We ran r²SCAN on orthorhombic palladium niobium selenide (Pd₃Nb₂Se₈) in Pbam and found that its cell volume V (Z = 2) is 610.4 Å³.
When mullite-type Bi₂Ga₄O₉ is calculated with PBE0, the cell volume V (Z = 2) is 392.7 Å³ and the volume per atom is 13.09 Å³.
We ran PBE0 on AgNbMoO6 in P21 and found that its cell volume V is 232.4 Å³ and its number of atoms in the cell is 18.
When Eu3Cu2Se4 in P-1 is calculated with r²SCAN, the cell volume V (Z = 4) is 907.9 Å³.
When Ti6RhSn2 in P-62m is calculated with r²SCAN, the cell volume V is 161.0 Å³, the number of formula units Z is 1 and the volume per atom is 17.89 Å³.
We ran r²SCAN on tetragonal magnesium cadmium sulfide (MgCdS₂) in P4̄m2 and found that its cell volume V is 95.92 Å³, its number of formula units Z is 1 and its volume per atom is 23.98 Å³.
We ran PBE on monoclinic titanium iridium silicide (Ti₃IrSi₄) in Pm and found that its cell volume V is 116.1 Å³ and its number of atoms in the cell is 8.
When LuCuSeS in P3m1 is calculated with r²SCAN, the cell volume V (Z = 1) is 83.88 Å³.
We ran HSE06 on monoclinic intermetallic NiPtBi₃ in P2₁/m and found that its cell volume V (Z = 2) is 231.3 Å³.
When triclinic intermetallic FeCo₇Ir₂ in P1̄ is calculated with r²SCAN, the cell volume V is 118.7 Å³, the number of atoms in the cell is 10 and the volume per atom is 11.87 Å³.
We ran r2SCAN+rVV10 on rhombohedral zirconium carbide (Zr₃C₂) in R3̄m and found that its cell volume V (hexagonal axes, 15 atoms) is 234.0 Å³ and its volume per atom is 15.60 Å³.
When GeSi2 in P3m1 is calculated with PW91, the cell volume V is 257.6 Å³ and the number of formula units Z is 4.